DFT results

HSE06 predicts that MgScPt (P21/m) has a volume of the conventional unit cell of 112.0 Å³ and a number of formula units Z of 2.

r2SCAN gives TbPd2Cu3 (P6/mmm) a volume of the conventional unit cell of 94.50 Å³ and a number of formula units Z of 1.

r²SCAN+rVV10 predicts that Al2SbP (I-42d) has a volume of the conventional unit cell of 390.1 Å³ and a number of atoms in the cell of 16.

r²SCAN+U gives BaSrNiF6 (P-31c) a volume of the conventional unit cell (18 atoms) of 319.3 Å³.

PBEsol predicts that FeZn2 (I41/amd) has a volume of the conventional unit cell of 298.9 Å³ and a number of atoms in the cell of 24.

Stillinger-Weber (force field) gives Zn2SeTe (P-4m2) a volume of the conventional unit cell of 102.6 Å³ and a number of formula units Z of 1.

r²SCAN+D4 predicts that C3O3N3Br3 (Fmm2) has a volume of the conventional unit cell (48 atoms) of 842.4 Å³ and a volume per atom of 17.55 Å³.

optPBE-vdW gives trinickel aluminide (Ni3Al) (Fm-3m) a volume of the conventional unit cell of 184.0 Å³ and a number of atoms in the cell of 16.

r2SCAN gives Rb4CaF6 (R-3c) a volume of the conventional unit cell (hexagonal axes, Z = 6) of 1338 Å³.

r2SCAN gives ZrNb2CN2 (P3m1) a volume of the conventional unit cell of 68.32 Å³ and a number of formula units Z of 1.

PBE+D3(BJ) predicts that zinc-blende AlAs (F-43m) has a volume of the conventional unit cell (Z = 4) of 183.3 Å³.

rev-vdW-DF2 gives Sc4Se4TeS (C2/m) a volume of the conventional unit cell (20 atoms) of 490.0 Å³ and a volume per atom of 24.50 Å³.